DFT results

tetragonal In<sub>3</sub>GaP<sub>4</sub> (space group P-4m2) | DFT (PBEsol) | lowest optical phonon at the zone centre (negative if imaginary): 57.35 cm⁻¹ | mean linear thermal expansion coefficient at 300 K: 4.710 10⁻⁶/K | mean Grüneisen parameter at 300 K: 0.638 | heat capacity at constant pressure at 300 K: 180.16 J/(mol K) | entropy at 298.15 K: 247.20 J/(mol K)
wurtzite CdS (space group P63mc), at 3 GPa | PET-OMAD-S (machine-learned potential) | lowest optical phonon at the zone centre (negative if imaginary): 33.65 cm⁻¹ | mean linear thermal expansion coefficient at 300 K: 0.846 10⁻⁶/K | mean Grüneisen parameter at 300 K: 0.116 | heat capacity at constant pressure at 300 K: 45.86 J/(mol K) | entropy at 298.15 K: 72.52 J/(mol K); vs experiment: CdS (P63mc) at ambient pressure: Grüneisen parameter 0.61 (298 K); CdS (greenockite, P63mc) at ambient pressure: standard entropy 16.8 cal/(mol K) (298.15 K); CdS (wurtzite, P63mc) at ambient pressure: linear thermal expansion coefficient 4 10⁻⁶/K, heat capacity 48.6 J/(mol K) (single crystal, 298 K)